{"compound": "RuIrO4", "space_group": "Pmn21, No. 31", "system": "+2.4% biaxial strain in the (001) plane", "method": "PBEsol+DMFT", "maximum long-time d-shell magnetic moment in the paramagnetic phase [μB]": 0.389, "maximum instantaneous local moment of a d shell [μB]": 1.531, "mass enhancement m*/m": 1.232}
{"compound": "Mg2VI6", "space_group": "C2/m, No. 12", "system": "nanosheet, 2 layers", "method": "PBEsol+DMFT", "maximum long-time d-shell magnetic moment in the paramagnetic phase [μB]": 3.022, "maximum instantaneous local moment of a d shell [μB]": 3.109}
{"compound": "V2TiWS8", "space_group": "Pmm2, No. 25", "method": "PBEsol+DMFT", "maximum long-time d-shell magnetic moment in the paramagnetic phase [μB]": 0.682, "maximum instantaneous local moment of a d shell [μB]": 1.839, "mass enhancement m*/m": 1.509}
{"compound": "YV2Ge2", "space_group": "I4/mmm", "method": "PBEsol+DMFT", "maximum long-time d-shell magnetic moment in the paramagnetic phase [μB]": 0.209, "maximum instantaneous local moment of a d shell [μB]": 1.889, "mass enhancement m*/m": 1.266}
{"compound": "Ti6CO2", "space_group": "P-31m, No. 162", "method": "PBEsol+DMFT", "maximum long-time d-shell magnetic moment in the paramagnetic phase [μB]": 0.137, "maximum instantaneous local moment of a d shell [μB]": 1.592, "mass enhancement m*/m": 1.221}
{"compound": "MnFeIr2Co2In2", "space_group": "P-4m2, No. 115", "system": "P-4m2 order with 33% unlike pairs", "method": "PBEsol+DMFT", "maximum long-time d-shell magnetic moment in the paramagnetic phase [μB]": 3.638, "maximum instantaneous local moment of a d shell [μB]": 3.793}
{"compound": "Sc6CrIr5", "space_group": "Immm, No. 71", "system": "at 6 GPa", "method": "PBEsol+DMFT", "maximum long-time d-shell magnetic moment in the paramagnetic phase [μB]": 3.620, "maximum instantaneous local moment of a d shell [μB]": 3.814}
{"compound": "MgMnSi", "space_group": "P4/nmm, No. 129", "method": "PBEsol+DMFT", "maximum long-time d-shell magnetic moment in the paramagnetic phase [μB]": 2.040, "maximum instantaneous local moment of a d shell [μB]": 2.661}